Computed values

r2SCAN gives Al in place of Ge or Si at the interface of C49-TiSi2(010) on Si0.5Ge0.5(001) (0.81×10¹⁴ per cm²) (remark: a nearly equal site gives another shift; the Fermi level reaches a band edge; an idealized interface; this method failed its lab check) a shift of the electron barrier (doped less clean) of 0.12 eV.
r2SCAN gives Ni15Zn4Sn (P4/mmm) an electrons per atom (filled shells, Sn 5p) of 3.0 and a band centre from the Fermi level (filled shells, Sn 5p) of -4.68 eV.